Computed values

HSE predicts that the Sr_{Hf}-Y_{Hf} associate in HZO (Pc) (an ordered alloy) (remark: the host may rearrange around Sr_Hf–Y_Hf(+1); the host may rearrange around Sr_Hf(+1)) has a binding energy of the complex (positive means attraction) for (Sr_{Hf}–Y_{Hf})^{•} formed from Sr_{Hf}^{•} + Y_{Hf}^{×} of 0.40 eV.
r²SCAN predicts that monoclinic NbZrCa2N4 (P2/m) has a principal EFG component Vzz at the Zr site of 1.93 ×10²¹ V/m², a zirconium electric field gradient (EFG) asymmetry parameter of 0.32, a Zr quadrupolar coupling constant CQ (absolute value) of 8.22 MHz, a maximum zirconium nuclear quadrupole resonance (NQR) frequency of 2.42 MHz, a principal EFG component Vzz at the Nb site of -2.60 ×10²¹ V/m² and a niobium electric field gradient (EFG) asymmetry parameter of 0.80.
r2SCAN+rVV10 gives amorphous Zn63In37 oxide (remark: a learned potential made the glass; this method failed its lab check; its conductivities tend to be low) an Allen-Feldman thermal conductivity at room temperature of 0.747 W/m·K and a thermal diffusivity at room temperature of 0.286 mm²/s.
r²SCAN predicts that monoclinic AgInO5S (C2/c) has a hole effective mass along the b axis of 4.2 m_e, a hole effective mass along a direction 7° from [10−1] of 6.4 m_e and a hole effective mass along a direction 7° from [101] of 12 m_e.
r2SCAN+rVV10 gives trigonal CdMgTeS (P3m1) a cell volume per atom of 28.4 Å^3/atom.
r2SCAN+rVV10 gives cubic Li2Te(111) covered by Ruddlesden-Popper Ca3Ti2O7(100) a W_sep of 0.981 J m⁻², a smallest cross-interface atomic separation of 1.79 Å and an interface dipole potential step ΔV of -1.16 eV.
Boltzmann equation in PET-OMat, on a structure that the potential relaxed and DFT didn't gives orthorhombic FeCsSiO4 (Pmc21) (temperature: 300) a mean relative phonon linewidth at room temperature (BTE, machine-learning potential) of 3.60 %, a MLIP-BTE fraction of phonon thermal conductivity arising from intermode tunneling at room temperature of 26.00 %, a fraction of the scattering of heat-carrying phonons arising from four-phonon (4ph) processes at room temperature in a Boltzmann transport calculation with a machine learning interatomic potential (MLIP) of 17.0 % and a phonon mean free path at 50% cumulative lattice thermal conductivity at room temperature (BTE, machine-learning potential) of 3.4 nm.
r2SCAN+rVV10 gives rhombohedral RbSmSe2(10-11) covered by cubic YPt3(100) a smallest cross-interface atomic separation of 2.42 Å and an interface dipole potential step ΔV of 1.91 eV.
r2SCAN+rVV10 predicts that trigonal Sn2GeAs4 (P3m1) has a cell volume per atom of 26.1 Å^3/atom.
r²SCAN predicts that Nb3O7F (Cm) has a rigidity modulus of 89.6 GPa, a modulus of elasticity in tension of 230 GPa, a Poisson's ratio σ of 0.28, a crystallographic density Dx of 5.04 g/cm3, a bulk modulus of elasticity of 173 GPa and a universal elastic anisotropy index of 0.77. Measurements on Nb3O7F (orthorhombic, Cmmm) find a density of 4.37 g/cm³ (calculated from X-ray cell).
r2SCAN+rVV10 gives monoclinic La2RaBr8 (C2/m) an energy above hull (E_hull) of 28 meV per atom, a cohesion energy of 4.33 eV/atom, a crystallographic density Dx of 5.42 g/cm3 and a formation energy per atom including spin-orbit coupling of -2.326 eV/atom.
HSE gives Na2Zn3(SeO3)4·2H2O (C2/c) a calculated band gap Eg of 5.53 eV.
r2SCAN+U predicts that triclinic LiMnC2O6 (P-1) has an energy separation to the next valence band of the same spin of 0.49 eV.
r2SCAN+rVV10 predicts that Sr5Nb4O15 (P-3c1) has a crystallographic density Dx of 5.51 g/cm3, an energy relative to competing phases of -28 meV per atom and a cohesion energy of 6.59 eV/atom. In experiments on Sr5Nb4O15 (phase not stated), the density is 5.49 g/cm³ (from XRD lattice parameters).
GGA-PBEsol predicts that KCaSb (P4/nmm) has a refractive index at 193 nm of 1.004, an optical extinction coefficient at a wavelength of 193 nm of 1.245 and a static refractive index n(0) averaged over directions of 2.500.
r2SCAN+rVV10 gives K2AgI4 (P21/m) a mean Bader charge on potassium atoms of 0.84 e, a mean Bader charge on silver atoms of 0.30 e and a mean Bader charge on iodine atoms of -0.49 e.
AM05 predicts that Hf4FeCuP2 (Pm) has a density of states within about 0.2 eV of the Fermi energy of 0.633 states/eV per atom.
r²SCAN gives triclinic Ga4Sr3O9 (P-1) a largest ωLO among the polar modes of 768 cm⁻¹.
r²SCAN gives rhombohedral PdYGe2 (R-3m) an unscreened Drude plasma frequency ħω_p of 4.45 eV, a minimum unscreened plasma energy over polarizations of 4.37 eV, a lowest volume plasmon energy Ep of 16.34 eV, an absorptance averaged over the solar spectrum in the opaque limit of 47 %, a daylight transmittance of a 10 nm film of 26 % and a hyperbolic spectral bandwidth Δ(ħω) of 0.00 eV.
HSE06 + spin-orbit coupling predicts that conduction-band electrons in rhombohedral CdHgSeS (R3m) has a thermopower S with 1e+18 carriers/cm³ at room temperature of -172 μV/K and a thermopower S with 1e+19 carriers/cm³ at room temperature of -55 μV/K.
r²SCAN gives rhombohedral In3ZnCu8 (R3m) a calculated band gap Eg of 0.00 eV.
r2SCAN+rVV10 predicts that monoclinic ZrSc2K2S6 (C2/m) has an n-type DOS effective mass of 2.1 m_e, a Nc at room temperature of 7.8e+19 cm^-3, a splitting between the lowest and second-lowest conduction bands of 0.29 eV, a hole effective mass of 0.69 m_e, a DOS effective mass m*_DOS (holes) of 1.8 m_e and a VB effective density of states at room temperature of 6.2e+19 cm^-3.
r²SCAN predicts that trigonal IrInSe3 (P3) has an E_f of -0.45 eV/atom.
r²SCAN gives rhombohedral VSrLi3N3 (R-3) a me* of 4.10 m_e.